DFT results

quartz-type BPO4 in P3121, trigonal
functional: G₀W₀@r2SCAN
calculated excess of the least direct gap over the band gap by G0W0, before the exciton: 0.14 eV

Li4ZrTiO6 in C2, monoclinic
functional: G₀W₀@r2SCAN
calculated excess of the least direct gap over the band gap by G0W0, before the exciton: 0.00 eV

Li2Mg5Ge2Te8 in P-3m1
functional: G₀W₀@r2SCAN
calculated excess of the least direct gap over the band gap by G0W0, before the exciton: 0.21 eV

ScHCl2 in P63/mmc, hexagonal
functional: G₀W₀@r2SCAN
calculated excess of the least direct gap over the band gap by G0W0, before the exciton: 0.02 eV

Rb2Ac2SeS3 in P3m1
functional: G₀W₀@r2SCAN
calculated excess of the least direct gap over the band gap by G0W0, before the exciton: 0.20 eV

LaF3 in P63/mmc, hexagonal
functional: G₀W₀@r2SCAN
calculated excess of the least direct gap over the band gap by G0W0, before the exciton: 0.17 eV

KZn2PS in I4mm, tetragonal
functional: G₀W₀@r2SCAN
calculated excess of the least direct gap over the band gap by G0W0, before the exciton: 0.07 eV

SrPbAlNbO6 in F-43m, cubic
functional: G₀W₀@r2SCAN
calculated excess of the least direct gap over the band gap by G0W0, before the exciton: 0.05 eV

K2O2 in Immm, orthorhombic
functional: G₀W₀@r2SCAN
calculated excess of the least direct gap over the band gap by G0W0, before the exciton: 0.19 eV

NaAlTe2 in I4/mcm, tetragonal
functional: G₀W₀@r2SCAN
calculated excess of the least direct gap over the band gap by G0W0, before the exciton: 0.03 eV